DFT results

r2SCAN meta-GGA run on Sr2Ca4P3At3 (C2/m, monoclinic) finished: hole effective mass (harmonic mean over directions) = 0.671 m_0, maximum zone-centre phonon frequency ω_max of the modelled cell = 263.2 1/cm, mixing energy relative to Sr2PAt and Ca2PAt in the R-3m structure = 6.676 meV atom⁻¹
LAK run on YAu2GaAl (P4/nmm, tetragonal) finished: theoretical energy band gap = 0.00 eV
r2SCAN+rVV10 run on WMoSe3S (P3m1, trigonal) finished: elastic constant C11 = 206 GPa, elastic constant C12 = 46.9 GPa, elastic constant C13 = 11.0 GPa, elastic constant C33 = 49.0 GPa, elastic constant C44 = 16.1 GPa, elastic constant C14 = 0.0 GPa
r2SCAN+rVV10 and r2SCAN run on Ga2I3 (P2_1/c, monoclinic) finished: vibrational frequency with the highest IR intensity = 197 1/cm, IR intensity of the most intense mode = 91.5 km/mol, combined IR intensity of all vibrational modes = 545 km/mol, max. polar LO freq. = 214 1/cm
r2SCAN meta-GGA run on W2Ni21B6 (Fm-3m, cubic) finished: PDOS(EF) of tungsten 5d orbitals per eV per atom of W = 0.78, PDOS(EF) of nickel 3d orbitals per eV per atom of Ni = 0.53, PDOS(EF) of boron 2p orbitals per eV per atom of B = 0.19
r2SCAN meta-GGA run on Sr2Cu(HSeO3)2(SeO3)2 (P-1, triclinic), at 300 K finished: frequency at which the normalised accumulated lattice thermal conductivity for 100 nm crystallites reaches 50% = 45 1/cm, frequency at which the normalised accumulated lattice thermal conductivity for 100 nm crystallites reaches 90% = 194 1/cm
r2SCAN meta-GGA run on La6AgAl5 (Cmmm, orthorhombic) finished: volumetric mass density = 5.32 g/cm^3
r2SCAN+rVV10 run on Ga18Se17 (C2/m, monoclinic) finished: cell volume per atom = 24.7 A^3/atom
r2SCAN+rVV10 run on amorphous As26Si23Te51 (remark: a learned potential made the glass; its conductivities tend to be high) finished: minimum thermal conductivity κ_min at 300 K from the Cahill model = 0.26 W m⁻¹ K⁻¹, glass-limit thermal conductivity from Cahill's formula for T ≫ ΘD = 0.27 W m⁻¹ K⁻¹, P-wave velocity VP = 2.31 km s⁻¹, transverse acoustic velocity = 1.28 km s⁻¹
r2SCAN+rVV10 run on 1L-Mo0.5W0.5Te2/1L-MoTe2 finished: Eb = 17.06 meV/Å^2, interfacial distance = 3.897 Å, interface dipole (ID) = 0.019 eV
HSE06 hybrid DFT run on chalcopyrite CdGeAs2 (I-42d), (001) surface, ending in half a plane of As over CdGe, from the bulk band edges finished: conduction band minimum below the vacuum level = 4.68 eV
HSE06 hybrid DFT run on Pr2GeBr2 (P-3m1, trigonal) (remark: 4f levels left out) finished: theoretical energy band gap = 0.43 eV